First-principles data

[PET-OMAD-S (machine-learned potential)] ScMgS₂ (R-3m): volume of the unit cell (hexagonal axes, Z = 3) = 207.1 Å³
[HSE06 hybrid DFT] SnAg₂CaTe₄ (I-42m): volume of the unit cell = 578.7 Å³, number of atoms in the cell = 16
[r²SCAN+D3(BJ)] ZrHf₂S₄Se₂ (P3m1): volume of the unit cell = 210.7 Å³, number of atoms in the cell = 9
[r2SCAN meta-GGA] La3Cu2Ga7 (R-3m): volume of the unit cell (hexagonal axes) = 700.9 Å³, number of atoms in the cell = 36, volume per atom = 19.47 Å³